Calculated properties

Tl2MnOsO6 (Fm-3m) by HSE06 → calculated minimum vertical gap between the valence and conduction bands 0.69 eV
BaAu2GeSeS3 (P1) by r2SCAN+rVV10 → absolute value of the nuclear quadrupole coupling constant of germanium 3.14 MHz, highest pure quadrupole resonance frequency of germanium 0.481 MHz, EFG tensor eigenvalue Vzz for Se -29.1 ×10²¹ V/m², Se quadrupolar asymmetry parameter ηQ 0.83
Mg2P2Se6 (R-3), Br_{Se} defect by r2SCAN+rVV10 with HSE06 band edges → (+/0) charge transition level above the VBM 1.25 eV, (+/0) charge transition level below the CBM 1.75 eV, (0/-) charge transition level above the VBM 1.58 eV, (0/-) charge transition level below the CBM 1.42 eV
Pt2TiO6 (P42/mnm) by r²SCAN → density 9.17 g/cm3, energy above the convex hull of competing phases 8 meV atom⁻¹, cohesive energy Ec 5.19 eV per atom
SrRhPdSb2 (P4/nmm) by r²SCAN → hyperbolic bandwidth 0.00 eV, mean imaginary dielectric constant ε₂ due to interband transitions at wavelengths of 800 to 2500 nm 29
Rb2NaGaI4 (P2/m), at 1 GPa by mBEEF → average volume per atom 41 Å3/atom
LiCoScF6 (P-31c) by r2SCAN+U → net magnetization 0.3 μ_B/atom
RbPrHgTe3 (Cmcm) by HSE06 (remark: 4f levels left out) → calculated minimum vertical gap between the valence and conduction bands 1.62 eV, calculated fundamental gap including spin–orbit effects 1.40 eV, calculated smallest same-k valence-to-conduction gap with SOC 1.40 eV
Ti10GaSb6 (P-31m) by r²SCAN → Ti 3d orbital occupancy per atom 3.1, Ti 3d-band center vs. EF (occupied states) -1.67 eV, Ga 4s orbital occupancy per atom 1.3, Ga 4s-band center vs. EF (occupied states) -6.68 eV, Ga 4p orbital occupancy per atom 2.5, Ga 4p-band center vs. EF (occupied states) -2.57 eV
FePtNi14 (Amm2) by HSE06 → density of states N(E) averaged over approximately EF ± 0.4 eV 0.279 states/eV per atom, degree of spin polarisation around EF -19.46 %, maximum local spin moment 3.352 Bohr magnetons
LiInS2 (Pna21) by r²SCAN → elastic constant C44 16.7 GPa, elastic constant C55 14.9 GPa, elastic constant C66 18.0 GPa
Li10N3Cl (P-6m2) by r²SCAN → energy separation ΔE to the next valence band 0.18 eV
HgCdO2 (C2/m), H_{i} defect, in equilibrium with the phases into which the crystal would decompose by r2SCAN with HSE06 band edges (remark: The perfect crystal gains by a distortion that a defect or a carrier set off in another calculation, so it is probably unstable at 0 K, and these numbers are for the undistorted form) → defect formation energy with EF halfway between the VBM and CBM 0.44 eV
H4MnO2Cl2 (C2/m) by HSE06 (remark: not the ground state) → calculated max. energy gap near EF 5.059 eV, calculated energy separation between the highest filled and lowest empty states 5.059 eV, maximum local spin moment 4.593 Bohr magnetons
Ca2YMg5 (I4/mmm) by r²SCAN → Drude plasma energy ħΩ_p 4.04 eV, Fermi velocity vF (rms) 5.05 ×10⁵ m/s, figure of merit ρ0λ 16.2 ×10⁻¹⁶ Ω m², minimum plasma frequency 3.91 eV, maximum plasma frequency 4.29 eV, product of resistivity and electron mean free path along the most favourable axis 15.7 ×10⁻¹⁶ Ω m²
Na3BiMg2O6 (C2/m) by GW (G₀W₀@r2SCAN) → calculated minimum vertical gap between the valence and conduction bands 4.65 eV, Z_VBM 0.75, Z factor at the conduction band edge 0.81, calculated fundamental gap including spin–orbit effects 4.54 eV, calculated smallest same-k valence-to-conduction gap with SOC 4.66 eV